Simulation summary

Crystal, Case, Method, Remark, Result
V₂O₅ (001) [P2₁/m] with an Y₄C₅ (010) [Pbam] overlayer, -, r²SCAN+rVV10 with HSE06 band edges, this method failed a lab check: a barrier's change between two metals on one substrate, φ_Bn 0.27 eV; φ_Bp 2.56 eV
"GeO₂ (100) [P4₂/mnm] with a MoSi₂ (001) [I4/mmm] overlayer, lattice match 2", -, r²SCAN+rVV10 with HSE06 band edges, this method failed a lab check: a barrier's change between two metals on one substrate, φ_Bn -0.280 eV; φ_Bp 4.03 eV
IrSn₂/AlGaAs₂ (110) contact, -, r²SCAN with HSE06 band edges, this method failed its lab check, φ_Bn 1.02 eV; φ_Bp 0.72 eV
Au(111) on PbO(001) (litharge structure), -, r²SCAN+rVV10 with HSE06 band edges, -, φ_Bn 1.06 eV
"PdSi/Si (001) contact, with segregated Pt", -, r²SCAN with HSE06 band edges, this method failed its lab check, φ_Bn 0.68 eV; φ_Bp 0.44 eV
InGaAs₂ (112) [P4̄m2] [zincblende (110)] with a Nb₃Si₂ (110) [P4/mbm] overlayer, -, r²SCAN+rVV10 with HSE06 band edges, this method failed a lab check: a barrier's change between two metals on one substrate, φ_Bn -0.10 eV; φ_Bp 0.66 eV
C (100) [Fd3̄m] with an Y₃Ge₅ (011) [Fdd2] overlayer, -, r²SCAN+rVV10 with HSE06 band edges, this method failed a lab check: a barrier's change between two metals on one substrate, φ_Bn 4.47 eV; φ_Bp 0.831 eV
TaSi2 on AlGaSb2(110), -, r²SCAN with HSE06 band edges, this method failed a lab check: a barrier's change between two contacts on one III–V crystal; this method failed a lab check: a barrier's change between two nitrides or other such compounds on Si or Ge, φ_Bn 0.362 eV; φ_Bp 0.486 eV
"Ni₂Si/Si (001) contact, with segregated As", -, r²SCAN with HSE06 band edges, this method failed its lab check, φ_Bn 0.52 eV; φ_Bp 0.60 eV
P63/mmc Ti(10-11) on P4mm PbTiO3(100), -, r²SCAN+rVV10 with HSE06 band edges, this method failed a lab check: a barrier's change between two metals on one substrate, φ_Bn 0.157 eV; φ_Bp 2.70 eV
"NiGe(010) film on Ge(001) substrate, Sc on the Ni site at the interface", at a coverage of 1.55 × 10¹⁴ atoms cm⁻², r2SCAN meta-GGA, another sort of site lies lower; the Fermi level reaches a band edge; a lone dopant may differ; an idealized interface; this method failed its lab check, electron Schottky barrier height 0.21 eV; p-type SBH 0.15 eV
Ba₂In₂O₅ (100) [Ima2] with a VRh₃ (100) [Pm3̄m] overlayer, -, r²SCAN+rVV10 with HSE06 band edges, this method failed a lab check: a barrier's change between two metals on one substrate, φ_Bn 0.703 eV; φ_Bp 1.48 eV